Computed values

Cd4 Mg2 S1 Se1 Te4 (space group Cm)
functional: hybrid DFT (HSE06)
volume: 32 Å³ per atom

antifluorite Na2S, phosphorus-for-sulfur substitution (P_S)
functional: r2SCAN with HSE06 band edges
zero phonon line (hole capture at charge -1): 2.21 eV
relaxation energy (hole capture at charge -1): 0.56 eV
mean phonon energy (hole capture at charge -1): 30 meV
lower bound on the Huang Rhys factor (hole capture at charge -1): 18.6
classical barrier to nonradiative capture (hole capture at charge -1): 1.24 eV
emission peak if radiative (hole capture at charge -1): 1.66 eV

zinc-blende AlAs (space group F-43m), Ge on As's site
functional: r2SCAN with HSE06 band edges
unpaired electrons (charge +1): 2
unpaired electrons (charge 0): 1
unpaired electrons (charge -1): 0.00

Sc2Cu2In (space group P42/mnm)
functional: DFT (r2SCAN)
colour CIELAB (L*): 77
colour CIELAB (a*): -1
colour CIELAB (b*): 0.00
colour CIELAB (C*): 1

Cd1 Mg2 O6 S1 (space group P-1)
functional: DFT (r2SCAN)
volume: 12 Å³ per atom

MgBeSe2 (space group Cm), electrons
functional: HSE06+SOC
Seebeck coefficient at 600 K (doping 1e+18 per cm³): -583 μV/K
Seebeck coefficient at 600 K (doping 1e+19 per cm³): -385 μV/K
Seebeck coefficient at 600 K (doping 1e+20 per cm³): -197 μV/K
Seebeck coefficient at 600 K (doping 1e+21 per cm³): -60 μV/K

C2 K2 Mg1 O6 (space group R-3m)
functional: r2SCAN+SOC
valence spin splitting: 0.00 meV
valence spin splitting coefficient α: 0.00 eV Å
conduction spin splitting: 0.00 meV
conduction spin splitting coefficient α: 0.00 eV Å

C8H8BrNO4S (space group P-1)
functional: r2SCAN+rVV10
mean electron mass: 5.00 electron masses

Ba2Zn3In4Ge (space group P-4m2)
functional: DFT (r2SCAN)
interband ε2 (0.5 eV): 87
interband ε2 (0.75 eV): 48
interband ε2 (1 eV): 26
interband ε2 (1.25 eV): 22
interband ε2 (1.5 eV): 25
interband ε2 (2 eV): 18

C18H10FeN6Ni (space group Pnnm)
functional: r2SCAN+rVV10
shear modulus: 12.5 GPa
Young's modulus: 32.4 GPa
Poisson ratio: 0.30
density: 1.77 g/cm³
hydrostatic bulk modulus: 23.7 GPa
universal anisotropy index: 16

Ge2 Rb2 S5 (space group C2/c), T/K = 300
functional: r2SCAN+rVV10
lattice thermal conductivity within one 100 nm grain (a): 0.40 W/(m K)
lattice thermal conductivity within one 100 nm grain (b): 0.34 W/(m K)
lattice thermal conductivity within one 100 nm grain (c): 0.37 W/(m K)

C4H6N2OS (space group P212121)
functional: r2SCAN+rVV10
quadrupole coupling size (S): 33.2 MHz
highest NQR line (S): 16.8 MHz

CaAu2F12 (space group C2)
functional: r2SCAN+rVV10
energy of formation: -1.7 eV per atom

Zr2WAl2 (space group P4/mbm)
functional: hybrid DFT (HSE06)
lowest optical phonon at the zone centre (negative if imaginary): 84.78 cm⁻¹

rubidium copper plutonium selenide RbCuPu2Se4 (space group Cmcm)
functional: r2SCAN+rVV10
mean Bader charge (Rb): 0.80 e
mean Bader charge (Cu): 0.35 e
mean Bader charge (Pu): 1.71 e
mean Bader charge (Se): -1.14 e

Ga2 Mg2 S4 Se1 (space group P-3m1), fluorine-for-sulfur substitution (F_S), Wyckoff position 2d (1/3, 2/3, 0.81)
functional: r2SCAN+rVV10 with HSE06 band edges
unpaired electrons (charge +1): 0.00
unpaired electrons (charge 0): 1
unpaired electrons (charge -1): 0.00

F1 O3 Sb1 Se1 (space group P21/m)
functional: r2SCAN+rVV10 shifted to the HSE06 gap
refractive index at long wavelengths: 1.92
electronic permittivity: 3.67
refractive index at 589 nm: 1.97
birefringence at long wavelengths: 0.236
birefringence at 589 nm: 0.263
Abbe number: 26

Sc2NpO6 (space group P42/mnm)
functional: DFT (r2SCAN)
volume: 13 Å³ per atom

niobium sulfide NbS2 (space group P63/mmc)
functional: r2SCAN+D3(BJ)
lowest optical phonon at the zone centre (negative if imaginary): 25.33 cm⁻¹

Co-Cu compound Co3Cu (space group I4/mmm)
functional: r2SCAN+rVV10
volume: 11 Å³ per atom

La-Ni-In compound LaNi2In (space group R-3m)
functional: DFT (PBEsol)
energy of formation: -0.4 eV per atom

TiO (space group P-62m), +0.75% biaxial strain in the (0001) plane
functional: AM05
remark: doubtful: the average over energy may be far from the value at the Fermi level itself, and can even change the other way
density of states within about 0.2 eV of the Fermi level: 0.165 states/eV per atom

lanthanum cobalt tin nitride LaCo2SnN (space group Cmcm)
functional: DFT (r2SCAN)
plasma frequency: 2.38 eV
rms Fermi velocity: 3.05 ×10⁵ m/s
resistivity times mean free path: 28.2 ×10⁻¹⁶ Ω m²
lowest plasma frequency: 1.94 eV
highest plasma frequency: 2.81 eV
resistivity times mean free path along best axis: 21.2 ×10⁻¹⁶ Ω m²

ZrIr3 on In2AsP(110)
functional: r2SCAN with HSE06 band edges
remark: this method failed its lab check
electron barrier: -0.03 eV
hole barrier: 0.78 eV